As measured, ScCo (Pm-3m) has a Sommerfeld coefficient of 2.96 mJ/(mol K²) (CsCl type). According to r2SCAN+DMFT at 600 K with a fixed double counting, ScCo (Pm-3m) has a proportion of states on the magnetic ions at the poorer edge of the DMFT band gap, defined as 0 if the gap is absent or set by a broad band of 0.00 % and an electronic heat capacity coefficient by DMFT of 2.42 mJ/(mol K²).

At the PBEsol+DMFT level, VSn₂Se₄Te₂ (P3m1) shows a γ of 10.863 mJ/(mol K²).

At the r2SCAN, harmonic level, TaP (P-6m2) shows a ratio of the upper to the lower edge of the first phononic band gap (r2SCAN, 1 if gapless) of 1.59, a DFT-r2SCAN zero point energy of 47.7 meV/atom and a vibrational contribution to the entropy at 298 K using the r²SCAN functional of 49.0 J/(mol K).

According to r2SCAN+rVV10, La₄As₂PSe (P2/m) has a ΔE_hull of 6 meV/atom, a cohesive energy (E_coh) of 5.65 eV per atom, a density of states at the Fermi level of 0.26 per eV per atom, a γ_band of 4.80 mJ/(mol K²) and a crystal density of 5.91 g/cm^3.

At the r2SCAN level, Zn₃Au₄Cu (I4/mmm) shows a ΔE_hull of 4 meV/atom, a cohesive energy (E_coh) of 2.94 eV per atom, a density of states at the Fermi level of 0.26 per eV per atom, a γ_band of 4.88 mJ/(mol K²), a crystal density of 14.19 g/cm^3 and a formation energy with SOC of -0.196 eV per atom.

According to r2SCAN, ZnPd₄Ti₂Mg (R3̄m) has a ΔE_hull of 43 meV/atom, a cohesive energy (E_coh) of 4.22 eV per atom, a density of states at the Fermi level of 0.70 per eV per atom, a γ_band of 13.20 mJ/(mol K²) and a crystal density of 8.36 g/cm^3.

According to r2SCAN, TiHfSbP (P3̄m1) has a ΔE_hull of 8 meV/atom, a cohesive energy (E_coh) of 5.30 eV per atom, a density of states at the Fermi level of 0.29 per eV per atom, a γ_band of 2.72 mJ/(mol K²), a crystal density of 8.16 g/cm^3 and a formation energy with SOC of -1.053 eV per atom.

According to r2SCAN, RuYH₄ (P2₁/c) has a ΔE_hull of 0.0 meV/atom, a cohesive energy (E_coh) of 3.84 eV per atom, a density of states at the Fermi level of 0.10 per eV per atom, a γ_band of 1.38 mJ/(mol K²) and a crystal density of 6.00 g/cm^3.

According to r2SCAN+rVV10, harmonic, at constant volume, Li2W4O8I3Br7 (P-1) has a Cv (r2SCAN, harmonic, T = 298 K) of 514 J/(mol K).

According to PBEsol+DMFT, FeScC₂ (Amm2) has a γ of 13.212 mJ/(mol K²).

At the r2SCAN level, ScAgSrSe₃ (P2₁/m) shows a lattice vibrational entropy at 50 K of 34.2 J/(mol K), a lattice vibrational entropy at 100 K of 94.2 J/(mol K), a lattice vibrational entropy at 200 K of 181.8 J/(mol K), a lattice vibrational entropy at 298 K of 238.2 J/(mol K), a lattice vibrational entropy at 600 K of 340.8 J/(mol K) and a lattice vibrational entropy at 1000 K of 417.0 J/(mol K).

According to r2SCAN+rVV10, Bi₂InCa₃N (Immm) has a ΔE_hull of 39 meV/atom, a cohesive energy (E_coh) of 3.62 eV per atom, a density of states at the Fermi level of 0.10 per eV per atom, a γ_band of 1.61 mJ/(mol K²), a crystal density of 6.22 g/cm^3 and a formation energy with SOC of -0.881 eV per atom.

At the r2SCAN level, GaCoSc (P6₃/mmc) shows a ΔE_hull of 100 meV/atom, a cohesive energy (E_coh) of 4.28 eV per atom, a density of states at the Fermi level of 0.68 per eV per atom, a γ_band of 4.80 mJ/(mol K²) and a crystal density of 6.11 g/cm^3.

At the PET-OMAD-S (machine-learned potential) level, MoV₂Ti (Fm3̄m) shows a softest optical mode frequency at q = 0 (negative if unstable) of 156.8 cm-1, an isotropically averaged linear thermal expansion coefficient (TEC) at 300 K of 8.259 ppm/°C, a mean Gruneisen parameter ⟨γ⟩ (300 K) of 1.510, a CP(T = 300 K) of 94.36 J/(mol K) and a standard entropy at 298.15 K of 123.00 J/(mol K).

At the r2SCAN level, IrRh₂Fe (Cmmm) shows a ΔE_hull of 11 meV/atom, a cohesive energy (E_coh) of 5.79 eV per atom, a density of states at the Fermi level of 0.87 per eV per atom, a γ_band of 8.16 mJ/(mol K²), a crystal density of 13.87 g/cm^3 and a formation energy with SOC of -0.126 eV per atom.

According to PBEsol+DMFT, LiNbPt2 (P4/mmm) (-1% biaxial strain in the (001) plane) has a γ of 6.388 mJ/(mol K²).